compound  symmetry  theory  result
tetragonal CoMnSe<sub>2</sub>  I-42d  r2SCAN+rVV10  unit-cell volume (Z = 4) 361.0 Å³
MgLa2SiSe6  R-3  GAM  unit-cell volume (hexagonal axes, 30 atoms) 783.0 Å³
tetragonal Ag<sub>3</sub>BiSe<sub>4</sub>  I-42m  PET-OMat-S (machine-learned potential)  unit-cell volume 466.5 Å³; number of atoms in the cell 16; volume per atom 29.15 Å³
rhombohedral Pb<sub>4</sub>GeSe<sub>3</sub>Te<sub>2</sub>  R3m  HSE06  unit-cell volume (hexagonal axes, Z = 3) 893.2 Å³
monoclinic VIO<sub>5</sub>  P2<sub>1</sub>  r2SCAN+D4  unit-cell volume 187.7 Å³; number of formula units Z 2
tetragonal Mg<sub>4</sub>ScSe<sub>5</sub>  I4/mmm  r2SCAN  unit-cell volume 411.2 Å³; number of formula units Z 2; volume per atom 20.56 Å³
orthorhombic Au<sub>2</sub>Cu<sub>3</sub>  Fdd2  r2SCAN  unit-cell volume 564.3 Å³; number of formula units Z 8
triclinic Pd<sub>4</sub>Cu<sub>5</sub>Si  P-1  r2SCAN  unit-cell volume 129.1 Å³; number of formula units Z 1
tetragonal Nb<sub>2</sub>PdNiZn<sub>2</sub>In<sub>2</sub>  P-4m2  LDA  unit-cell volume (8 atoms) 124.8 Å³
tetragonal InAgO  P4/mmm  r2SCAN+rVV10  unit-cell volume (Z = 1) 51.45 Å³
monoclinic Cu<sub>2</sub>HgGeS<sub>2</sub>Se<sub>2</sub>  C2  r2SCAN0  unit-cell volume (16 atoms) 341.9 Å³
trigonal InAl<sub>3</sub>P<sub>3</sub>Sb  P3m1  LDA  unit-cell volume 184.7 Å³; number of atoms in the cell 8
In2GeF4  I4/mmm  r2SCAN+rVV10  unit-cell volume (Z = 2) 232.3 Å³; volume per atom 16.59 Å³
monoclinic Ca<sub>2</sub>TiSiO<sub>6</sub>  P2<sub>1</sub>/c  r2SCAN  unit-cell volume (20 atoms) 202.4 Å³
monoclinic Lu<sub>3</sub>BO<sub>6</sub>  P2<sub>1</sub>/c  r2SCAN  unit-cell volume (80 atoms) 964.0 Å³; volume per atom 12.05 Å³
monoclinic Co<sub>6</sub>Cu  C2/m  MEAM (force field)  unit-cell volume 157.3 Å³; number of formula units Z 2